First-principles data

Formula & Space group & System & experiment & Method & Remark & Result \\
\hline
trigonal Fr$_{2}$HfF$_{6}$ & P$\bar{3}$m1, trigonal & - & - & HSE06+BSE & - & E$_{B}$ of the lowest-lying direct exciton 2.729 eV; lowest optically allowed excitonic transition energy 6.511 eV; refractive index at 589 nm including excitonic effects 1.572 \\
triclinic C$_{2}$ClNO & P$\bar{1}$, triclinic & - & - & G0W0+BSE & - & E$_{B}$ of the lowest-lying direct exciton 3.829 eV; lowest optically allowed excitonic transition energy 5.189 eV; refractive index at 589 nm including excitonic effects 1.616 \\
tetragonal Fr$_{3}$ScF$_{6}$ & I4/m, tetragonal & - & - & HSE06+BSE & - & E$_{B}$ of the lowest-lying direct exciton 1.747 eV; lowest optically allowed excitonic transition energy 6.372 eV; refractive index at 589 nm including excitonic effects 1.612 \\
trigonal ZnI$_{2}$ & P$\bar{3}$m1, trigonal & - & - & HSE06+BSE & - & E$_{B}$ of the lowest-lying direct exciton 0.493 eV; refractive index at 589 nm including excitonic effects 2.551 \\
trigonal TlPbGaF$_{6}$ & P3, trigonal & - & - & HSE06+BSE & - & E$_{B}$ of the lowest-lying direct exciton 0.798 eV; lowest optically allowed excitonic transition energy 4.914 eV; refractive index at 589 nm including excitonic effects 1.891 \\
NaLaZr2O6 & R3 & - & - & HSE06+BSE & doubtful & E$_{B}$ of the lowest-lying direct exciton 0.816 eV; lowest optically allowed excitonic transition energy 4.888 eV; refractive index at 589 nm including excitonic effects 2.114 \\
beta-cristobalite SiO$_{2}$ & I$\bar{4}$2d, tetragonal & ε_[100] = +2%, uniaxial & unstrained SiO2 (amorphous): refractive index 1.46 (glass); unstrained SiO2 (α-quartz, P3121): exciton binding energy 0.6 eV (single crystal, approximate, absorption edge minus first exciton peak) & HSE06+BSE & - & E$_{B}$ of the lowest-lying direct exciton 1.328 eV; refractive index at 589 nm including excitonic effects 1.512 \\
cubic K$_{3}$AlF$_{6}$ & Fm$\bar{3}$m, cubic & - & K3AlF6 (I41/a): refractive index 1.377 (at 589 nm) & G0W0+BSE & - & E$_{B}$ of the lowest-lying direct exciton 1.740 eV; refractive index at 589 nm including excitonic effects 1.386 \\